Calculated properties

Task: estimate the r2SCAN + SOC result for Sr4As2O (I4/mmm, No. 139).
Answer: intrinsic charge-carrier density (n_i, 900 K) 7.4e+15 per cm³

Task: estimate the r2SCAN + SOC result for Ag2HgSiTe2Se2 (C2) (remark: The undoped crystal's own electrons and holes change the coefficient by 10 μV/K or more up to 10¹⁸ per cm³ at 600 K and up to 10¹⁹ at 900 K, and the second set's often at heavier doping and lower temperature too. Those values, of which some even have their sign reversed, hang on the gap, and on giving electrons and holes the same relaxation time. r2SCAN usually makes a gap too narrow. HSE06 gives these bands a gap of 0.88 eV).
Answer: intrinsic charge-carrier density (n_i, 300 K) 3.2e+14 per cm³, intrinsic charge-carrier density (n_i, 600 K) 1.6e+17 per cm³ and intrinsic charge-carrier density (n_i, 900 K) 2.1e+18 per cm³

Task: estimate the r2SCAN+U + SOC result for hexagonal SrNiO3 (P63/mmc).
Answer: intrinsic charge-carrier density (n_i, 900 K) 1.4e+16 per cm³

Task: estimate the r2SCAN + SOC result for chalcopyrite InAgS2 (I-42d, No. 122) (remark: The undoped crystal's own electrons and holes change the coefficient by 10 μV/K or more up to 10¹⁸ per cm³ at 900 K, and the second set's often at heavier doping and lower temperature too. Those values hang on the gap, and on giving electrons and holes the same relaxation time. r2SCAN usually makes a gap too narrow. HSE06 gives these bands a gap of 1.48 eV).
Answer: intrinsic charge-carrier density (n_i, 600 K) 8.3e+15 per cm³ and intrinsic charge-carrier density (n_i, 900 K) 2.6e+17 per cm³

Q: What does hybrid DFT (HSE06) give for antiperovskite AlEr3C?
A: The intrinsic charge-carrier density (n_i, 300 K) is 1.2e+20 per cm³, the intrinsic charge-carrier density (n_i, 600 K) is 1.6e+20 per cm³ and the intrinsic charge-carrier density (n_i, 900 K) is 2.3e+20 per cm³.

Q: What does HSE06 + SOC give for As4Se3 (R-3m, No. 166)?
A: The intrinsic charge-carrier density (n_i, 300 K) is 7.9e+17 per cm³, the intrinsic charge-carrier density (n_i, 600 K) is 1e+19 per cm³ and the intrinsic charge-carrier density (n_i, 900 K) is 3.3e+19 per cm³.

Q: What does HSE06 + SOC give for 3R-MoS2 (R3m)?
A: The intrinsic charge-carrier density (n_i, 900 K) is 2.5e+16 per cm³.

Q: What does r2SCAN + SOC give for UO3 (Pm-3m, No. 221) (remark: The undoped crystal's own electrons and holes change the coefficient by 10 μV/K or more up to 10¹⁸ per cm³ at 900 K, and the second set's often at heavier doping and lower temperature too. Those values hang on the gap, and on giving electrons and holes the same relaxation time. r2SCAN usually makes a gap too narrow. HSE06 gives these bands a gap of 2.39 eV)?
A: The intrinsic charge-carrier density (n_i, 600 K) is 1.6e+16 per cm³ and the intrinsic charge-carrier density (n_i, 900 K) is 8.5e+17 per cm³.

Task: estimate the HSE06 + SOC result for Ge4SeS3 (P-1, No. 2).
Answer: intrinsic charge-carrier density (n_i, 900 K) 8.9e+15 per cm³

Q: What does r2SCAN + SOC give for HgCu2SiTeS3 (Cm, No. 8) (remark: The undoped crystal's own electrons and holes change the coefficient by 10 μV/K or more up to 10¹⁸ per cm³ at 600 K and up to 10¹⁹ at 900 K, and the second set's often at heavier doping and lower temperature too. Those values, of which some even have their sign reversed, hang on the gap, and on giving electrons and holes the same relaxation time. r2SCAN usually makes a gap too narrow. HSE06 gives these bands a gap of 1.21 eV)?
A: The intrinsic charge-carrier density (n_i, 300 K) is 6.5e+14 per cm³, the intrinsic charge-carrier density (n_i, 600 K) is 3.8e+17 per cm³ and the intrinsic charge-carrier density (n_i, 900 K) is 4.5e+18 per cm³.

Task: estimate the HSE06 + SOC result for Ge7Si25 (P1).
Answer: intrinsic charge-carrier density (n_i, 600 K) 3e+15 per cm³ and intrinsic charge-carrier density (n_i, 900 K) 1.7e+17 per cm³

Q: What does HSE06 + SOC give for SrPdPt2O6 (Cmmm)?
A: The intrinsic charge-carrier density (n_i, 900 K) is 1.3e+16 per cm³.

Q: What does r2SCAN + SOC give for AsS2 (C2, No. 5)?
A: The intrinsic charge-carrier density (n_i, 900 K) is 1.8e+15 per cm³.

Task: estimate the r2SCAN + SOC result for BiAg2LaO2Se2 (P4mm, No. 99) (remark: The undoped crystal's own electrons and holes change the coefficient by 10 μV/K or more up to 10¹⁸ per cm³ at 600 K and up to 10²⁰ at 900 K, and the second set's often at heavier doping and lower temperature too. Those values, of which some even have their sign reversed, hang on the gap, and on giving electrons and holes the same relaxation time. r2SCAN usually makes a gap too narrow. HSE06 gives these bands a gap of 0.92 eV).
Answer: intrinsic charge-carrier density (n_i, 300 K) 4.9e+14 per cm³, intrinsic charge-carrier density (n_i, 600 K) 3.4e+17 per cm³ and intrinsic charge-carrier density (n_i, 900 K) 3.9e+18 per cm³

Q: What does HSE06 + SOC give for CuYCaTe3 (P2_1/m, No. 11)?
A: The intrinsic charge-carrier density (n_i, 600 K) is 7.1e+15 per cm³ and the intrinsic charge-carrier density (n_i, 900 K) is 2.6e+17 per cm³.

Q: What does HSE06 + SOC give for In2CuAsTe2 (I-4m2, No. 119)?
A: The intrinsic charge-carrier density (n_i, 300 K) is 2.8e+14 per cm³, the intrinsic charge-carrier density (n_i, 600 K) is 7.4e+16 per cm³ and the intrinsic charge-carrier density (n_i, 900 K) is 6.8e+17 per cm³.